[HSE06] In3GaP3Sb in R3m: cell volume (hexagonal axes) = 634.7 Å³, number of formula units Z = 3, volume per atom = 26.45 Å³
[PBE] Cs2AgAsSe4 in Fddd: cell volume = 2440 Å³, number of formula units Z = 8
[r²SCAN] ScRuP in P-62m: cell volume (9 atoms) = 134.0 Å³, volume per atom = 14.89 Å³
[r2SCANh] frankdicksonite (barium fluoride): cell volume (Z = 4) = 236.8 Å³
[PBEsol] CdNa2SnTe4 in I-4: cell volume (Z = 2) = 597.3 Å³, volume per atom = 37.33 Å³
[r2SCAN+rVV10] AlInS2Se2Zn in C2: cell volume = 334.2 Å³, number of atoms in the cell = 14, volume per atom = 23.87 Å³
[r²SCAN] LiRuSiTa in F-43m: cell volume (16 atoms) = 216.9 Å³
[r²SCAN] La2PbRh2 in Cmmm: cell volume = 247.1 Å³, number of atoms in the cell = 10, volume per atom = 24.71 Å³